We ran r²SCAN+U on Br5Ce4Rh in C2/m and found that its magnetization M is 0.04 Bohr magnetons per atom.
We ran r2SCAN on MnW5 in Cmmm and found that its magnetization M is 0.34 Bohr magnetons per atom.
When Pt7Co4 in P-1 is calculated with TM, the magnetization M is 0.92 Bohr magnetons per atom.
We ran r²SCAN+rVV10 on SnF3 in P21/m and found that its magnetization M is 0.00 Bohr magnetons per atom.